Simulation summary

1. perovskite-type Rh3ErB, neutral Vac(Er), in the erbium-rich limit: DFT (r2SCAN) defect formation energy without geometry optimisation 6.73 eV
2. Ag2ZnBr4 [I-4], on the lattice of Ag2ZnCl4: hybrid DFT (HSE06) calculated lowest direct bandgap 3.311 eV
3. VMnNaCl6 [No. 163]: r2SCAN+U m_h* (ab plane) 5.0 m₀, hole eff. mass (c direction) 6.3 m₀
4. 4H-carborundum [No. 186], C(Si)–C(i) center: hybrid DFT (HSE06) (+2/+1) double donor level above the valence band 1.16 eV, (+2/+1) double donor level below the conduction band 1.98 eV, (+1/0) donor level above the valence band 1.61 eV, (+1/0) donor level below the conduction band 1.53 eV, (0/-1) acceptor level above the valence band 2.68 eV, (0/-1) acceptor level below the conduction band 0.46 eV
5. Au4Ba3Sb4 [No. 71]: r2SCAN+rVV10 n(Ba 5p) per atom summed over filled states 6.0, Ba 5p-band center vs. E_F (occupied states) -13.77 eV, n(Au 5d) per atom summed over filled states 9.7, Au 5d-band center vs. E_F (occupied states) -4.68 eV, n(Sb 5s) per atom summed over filled states 1.8, Sb 5s-band center vs. E_F (occupied states) -9.25 eV
6. tetrairon mononitride (Fe4N) [No. 139]: DFT-PBEsol mass density 7.90 g/cc, energy above the convex hull of competing phases 44 meV/atom, DOS at the Fermi level 1.00 per eV per atom [measured: Fe4N (roaldite, γ', Pm-3m): density = 7.21 g/cm³]
7. Sr2KO6I [No. 148], -0.75% (11-20) biaxial strain: DFT-PBEsol static dielectric constant κ 10
8. gold(II) fluoride (AuF2) [No. 71]: r2SCAN+rVV10 B/G ratio 2.99, speed of sound (longitudinal) 2.68 km s⁻¹, transverse speed of sound 1.29 km s⁻¹, Debye-averaged speed of sound 1.45 km s⁻¹, Debye temperature 173 K, minimum lattice thermal conductivity 0.47 W m-1 K-1
9. TiTa3C4 [Pm-3m]: DFT (r2SCAN) mean linear expansion coefficient α at 100 K 2.9 ppm/°C, mean linear expansion coefficient α at 200 K 4.7 ppm/°C, mean linear expansion coefficient α at 300 K 5.8 ppm/°C, mean linear expansion coefficient α at 400 K 6.4 ppm/°C, mean linear expansion coefficient α at 500 K 6.7 ppm/°C, mean linear expansion coefficient α at 700 K 7.1 ppm/°C
10. AlInN2 [No. 160], -1.5% (10-10) biaxial strain: DFT (r2SCAN) V/N 13 A^3/atom
11. GaNi11Ge6O24 [No. 164], u: 6.0, double counting: following, bands: r2scan, kelvin: 600, wavelength: 5000: r2SCAN+DMFT at 600 K with U = 6 eV and no U on the anions paramagnetic gap from the DMFT optics calculation 0.0 eV, reflectivity at 5000 nm (DMFT) 67 %, α(5000 nm) from DMFT 13.4 per μm, DMFT optical spectral weight below 0.5 eV relative to band theory 15 %, solar absorptance α_s of the smooth metallic surface (DMFT) 85 %, visible light transmittance of a 10 nm metal film (DMFT) 92 %
12. Pd8MgCa3 [No. 8], neutral Vac(Pd) (site 4 of 4), 36-atom host supercell: DFT-PBEsol average DOS within approximately ±0.4 eV of the Fermi level 0.535 states/eV per atom
13. Cr2Sc2Ge2C [No. 12]: DFT (r2SCAN) V/N 15 A^3/atom
14. NiCrSm2Si4 [No. 59]: DFT (r2SCAN) (remark: 4f moments left out) largest atom-resolved magnetic moment 2.97 μB, magnetic polarization J 0.00 T, spin polarization ratio at the Fermi energy (absolute value) 0.00 %, E(lowest non-FM order) − E(FM) -245 meV per magnetic atom
15. AuYSrS3 [No. 63]: DFT (r2SCAN) formation energy from the elements -1.8 eV atom⁻¹
16. barium gadolinium tantalum oxide (Ba2GdTaO6) [No. 12]: DFT (r2SCAN) 300 K effective density of valence-band states N_V 6.7e+19 cm⁻³, energy offset ΔE to the next same-spin valence band 0.00 eV, energy spacing ΔE between the α- and β-spin valence-band tops 0.17 eV